First-principles data

## Fe<sub>2</sub>Al (I4/mmm)
r2SCAN meta-GGA results
bulk modulus: 149 GPa

## In<sub>2</sub>Se (diindium selenide) (C2/m)
r2SCAN+rVV10 results
resistivity times mean free path along worst axis: 32.1 ×10⁻¹⁶ Ω m²